Calculated properties

r²SCAN+rVV10 gives orthorhombic Zn3F7 (space group Cmmm) a cell volume (20 atoms) of 251.8 Å³ and a volume per atom of 12.59 Å³.
GGA-PBEsol predicts that tetragonal AuNiZn4 (space group P4/mmm) has a cell volume of 80.99 Å³ and a number of formula units Z of 1.
r²SCAN+U predicts that tetragonal MoSi2O7 (space group P4/mnc) has a cell volume (Z = 8) of 1308 Å³.
r²SCAN+rVV10 gives triclinic Ni11Sr4O25 (space group P-1) a cell volume (80 atoms) of 907.2 Å³.